DFT results

BaAsF in Cmcm
functional: LDA
remark: doubtful: it includes the strain energy of another functional's geometry
formation energy per atom: -2.5 eV atom⁻¹

cesium rubidium rhenium oxide Cs<sub>2</sub>Rb<sub>3</sub>ReO<sub>6</sub> in C2/m
functional: r²SCAN
formation energy per atom: -1.8 eV atom⁻¹

vanadium gallium nitride V<sub>2</sub>GaN in R3m
functional: r²SCAN
formation energy per atom: -0.8 eV atom⁻¹

lithium barium tantalum nitride Li<sub>3</sub>Ba<sub>2</sub>TaN<sub>4</sub> in C2/c
functional: r²SCAN
formation energy per atom: -1.0 eV atom⁻¹

titanium oxide Ti<sub>3</sub>O in Pmma
functional: r²SCAN
formation energy per atom: -1.5 eV atom⁻¹

calcium gold antimonide Ca<sub>3</sub>Au<sub>2</sub>Sb in P-3m1
functional: r²SCAN
formation energy per atom: -0.9 eV atom⁻¹

Cu<sub>2</sub>MgSnS<sub>3</sub>Se in Cc
functional: HSE06
remark: doubtful: it includes the strain energy of another functional's geometry
formation energy per atom: -0.6 eV atom⁻¹

calcium zinc germanide Ca<sub>3</sub>ZnGe<sub>2</sub> in Pnma
functional: r²SCAN
formation energy per atom: -0.6 eV atom⁻¹

Rb3LiV2F9 in C2/m
functional: r2SCAN+U
formation energy per atom: -3.1 eV atom⁻¹

D88 pentatitanium trisilicide
functional: r2SCAN+rVV10
formation energy per atom: -0.8 eV atom⁻¹
experiment: formation enthalpy = -579 kJ/mol (hexagonal)

NaYGe<sub>2</sub>Br<sub>8</sub> in P-1
functional: r2SCAN+rVV10
formation energy per atom: -1.3 eV atom⁻¹

Mg4B6O12Se in I-43m
functional: r²SCAN
formation energy per atom: -2.7 eV atom⁻¹